Calculated properties

Calculations on triclinic BaAu2GeSe3S (P1) with r²SCAN+rVV10 yield a hole effective mass at 3° from [1−1−1] of 0.29 m_e, a hole effective mass at 7° from [01−1] of 0.48 m_e and a hole eff. mass (8° from a) of 1.7 m_e. Calculations on monoclinic Ag2UO2(PO4)2 (C2/m) with r2SCAN yield a hole effective mass along the c axis of 1.4 m_e, a b-axis hole effective mass of 5.2 m_e and an effective hole mass m_h along the reciprocal axis a* of 23 m_e. Calculations on monoclinic SrZn2(AsO4)2 (P2_1/c) with r2SCAN yield a m_h* (2° from c) of 6.5 m_e and a b-axis hole effective mass of 37 m_e. With r2SCAN, we obtain for rhombohedral Na4TmSc3Se8 (R-3m) a hole effective mass in the ab plane of 0.44 m_e and a hole effective mass along the c axis of 4.4 m_e.